Within r2SCAN+U, CrH2P3O10 (P21/c, No. 14) is found to have a shear modulus of 31.0 GPa, a Young's modulus of 72.9 GPa, a Poisson ratio of 0.18, a density of 2.78 g/cm³, a hydrostatic bulk modulus of 34.6 GPa and a universal anisotropy index of 0.91.
Within DFT-PBEsol, Nb4Mn6NiBe (P-3m1) is found to have a shear modulus of 114 GPa and a Young's modulus of 297 GPa.
Pr4O4Se3 (Amm2, No. 38) was studied in DFT-r2SCAN, where its shear modulus equals 34.0 GPa, its Young's modulus equals 89.9 GPa, its Poisson ratio equals 0.32, its density equals 6.32 g/cm³, its hydrostatic bulk modulus equals 84.6 GPa and its universal anisotropy index equals 2.9. As measured, Pr4O4Se3 (phase not stated) has a density of 6.48 g/cm³ (X-ray density).
Within DFT-r2SCAN, Y4PtAsSe2 (P2/m, No. 10) is found to have a shear modulus of 38.6 GPa, a Young's modulus of 98.9 GPa, a Poisson ratio of 0.28, a density of 6.63 g/cm³, a hydrostatic bulk modulus of 75.6 GPa and a universal anisotropy index of 0.76.
SmPd2As2 (I4/mmm) was studied in DFT-r2SCAN, where its shear modulus equals 34.2 GPa, its Young's modulus equals 93.4 GPa, its Poisson ratio equals 0.37, its density equals 9.08 g/cm³, its hydrostatic bulk modulus equals 116 GPa and its universal anisotropy index equals 0.26.
Sr3Ni2In3 intermetallic (C2/m, No. 12) was studied in DFT-r2SCAN, where its shear modulus equals 20 GPa and its Young's modulus equals 52 GPa.
Within DFT-r2SCAN, Sr4Rh2Zn3 intermetallic (C2/m, No. 12) is found to have a shear modulus of 17.3 GPa, a Young's modulus of 44.3 GPa, a Poisson ratio of 0.28, a density of 5.17 g/cm³, a hydrostatic bulk modulus of 33.0 GPa and a universal anisotropy index of 0.75.
V12FeGe3 (vanadium iron germanide) (Pmmm, No. 47) was studied in DFT-r2SCAN, where its shear modulus equals 87 GPa.
Within DFT-r2SCAN, Ca3Sn2O7 (calcium tin oxide) (Cmc21, No. 36) is found to have a shear modulus of 71 GPa and a Young's modulus of 183 GPa.
Within r2SCAN+rVV10, BaInAlTe4 (barium indium aluminum telluride) (P4/nbm, No. 125) is found to have a shear modulus of 14 GPa and a Young's modulus of 35 GPa.
Bi3IrS6 (bismuth iridium sulfide) (P21/m, No. 11) was studied in r2SCAN+rVV10, where its shear modulus equals 17.1 GPa, its Young's modulus equals 45.2 GPa, its Poisson ratio equals 0.32, its density equals 7.04 g/cm³, its hydrostatic bulk modulus equals 38.3 GPa and its universal anisotropy index equals 2.9.
Within DFT-r2SCAN, Sr2Ca7(O2)(OH)16 (C2/m) is found to have a shear modulus of 17 GPa and a Young's modulus of 43 GPa.
dicesium sodium ferricyanide (P21/c, No. 14) was studied in DFT-r2SCAN, where its shear modulus equals 7.7 GPa, its Young's modulus equals 20.6 GPa, its Poisson ratio equals 0.33, its density equals 2.65 g/cm³, its hydrostatic bulk modulus equals 20.6 GPa and its universal anisotropy index equals 1.1.
Within DFT-r2SCAN, KSn2(PO4)3 (R-3) is found to have a shear modulus of 52.0 GPa, a Young's modulus of 121 GPa, a Poisson ratio of 0.17, a density of 3.90 g/cm³, a hydrostatic bulk modulus of 57.0 GPa and a universal anisotropy index of 0.49. In the lab, it shows a density of 3.9443 g/cm³ (NASICON type, single crystal, 298 K, X-ray density, single-crystal X-ray diffraction).
Within r2SCAN+rVV10, AgBiP2S6 (P-1, No. 2) is found to have a shear modulus of 17.5 GPa, a Young's modulus of 43.7 GPa, a Poisson ratio of 0.25, a density of 4.33 g/cm³, a hydrostatic bulk modulus of 25.6 GPa and a universal anisotropy index of 1.8.
Within r2SCAN+U, Ba2FeScO5 (Cmc21) is found to have a shear modulus of 36.9 GPa, a Young's modulus of 96.8 GPa, a Poisson ratio of 0.31, a density of 5.38 g/cm³, a hydrostatic bulk modulus of 85.2 GPa and a universal anisotropy index of 1.6.